LiSiH<sub>6</sub>I in P1 by r2SCAN+rVV10 => V<sub>zz</sub>(Li) 0.13 ×10²¹ V/m², η<sub>Q</sub>(Li) 0.09, absolute value of the nuclear quadrupole coupling constant of lithium 0.126 MHz, highest ν<sub>NQR</sub>(Li) 0.063 MHz, V<sub>zz</sub>(Si) 0.66 ×10²¹ V/m², η<sub>Q</sub>(Si) 0.97
Hf<sub>5</sub>O<sub>2</sub>N<sub>5</sub> in C2/m by r²SCAN => reflectance dip wavelength 750 nm, reflectivity at the dip wavelength 18 %
Mg<sub>3</sub>Zr<sub>2</sub>NbN<sub>6</sub> in C2/m by r²SCAN => Zr-4d N(E<sub>F</sub>) per eV per Zr atom 0.22, Nb-4d N(E<sub>F</sub>) per eV per Nb atom 0.92, N-2p N(E<sub>F</sub>) per eV per N atom 0.090
K<sub>2</sub>Li<sub>2</sub>SnTe<sub>4</sub> in Fmm2 by r2SCAN+rVV10 => average Bader charge of K 0.80 e, average Bader charge of Li 0.87 e, average Bader charge of Sn 0.79 e, average Bader charge of Te -1.03 e
YbRhSn (0001) in P-62m, top layer Rh<sub>2</sub>Sn<sub>3</sub>, then Yb<sub>3</sub>Rh by r²SCAN => work function 4.55 eV
Nb<sub>5</sub>Se<sub>4</sub>(100) on a PbSe(110) substrate by r2SCAN+rVV10 (remark: this method failed a lab check: work of separation) => work of separation 0.51 J m-2
gadolinium calcium oxoborate (Ca<sub>4</sub>GdO(BO<sub>3</sub>)<sub>3</sub>) in Cm by r²SCAN => shear modulus G 43.9 GPa, elastic modulus 116 GPa, Poisson's ratio ν 0.32, density 3.76 g/cm3, bulk modulus −V(∂P/∂V) 108 GPa, universal elastic anisotropy (A<sub>U</sub>) 0.30 [experiment: density 3.736 g/cm³ (single crystal, calculated from X-ray cell)]
LiPd<sub>2</sub>Al<sub>4</sub> in R-3m by r²SCAN => formation energy from the elements -0.66 eV/atom
Mg2Al2Se3S2 in P-3m1 by HSE06 => calculated band gap 2.39 eV
Ni<sub>7</sub>InSi<sub>16</sub> (211) in Fm-3m, spin-restricted by r²SCAN => E<sub>surf</sub> 0.83 J m-2
Ti5Ru4Rh in P4/mmm by r²SCAN => phonon energy at which the cumulative resistivity at 77 K reaches 50% of its total 15 meV
LaNb<sub>3</sub>O<sub>6</sub> in P6<sub>3</sub>/mcm by HSE06 (remark: without LO-TO splitting) => highest optical phonon frequency at Γ 724 cm⁻¹